Calculated properties

According to r2SCAN+rVV10, Ni2PtAl3 (space group Cmmm) has a unit cell volume of 151.3 Å³, a number of formula units Z of 2 and a volume per atom of 12.61 Å³. According to DFT-r2SCAN, Cs2PdC2 (space group P-3m1) has a unit cell volume (5 atoms) of 147.9 Å³.